Simulation summary

1. rhombohedral Y₈GeP₃S₄ [R3̄m, rhombohedral]: r2SCAN meta-GGA Y 4d partial density of states at the Fermi level per eV per Y atom 0.46, Ge 4s partial density of states at the Fermi level per eV per Ge atom 0.002, Ge 4p partial density of states at the Fermi level per eV per Ge atom 0.13, P 3p partial density of states at the Fermi level per eV per P atom 0.073, S 3p partial density of states at the Fermi level per eV per S atom 0.064
2. LaNiRhSi2 [I-4m2]: r2SCAN meta-GGA La 5d partial density of states at the Fermi level per eV per La atom 0.65, La 4f partial density of states at the Fermi level per eV per La atom 0.070, Ni 3d partial density of states at the Fermi level per eV per Ni atom 0.57, Rh 4d partial density of states at the Fermi level per eV per Rh atom 0.60, Si 3p partial density of states at the Fermi level per eV per Si atom 0.32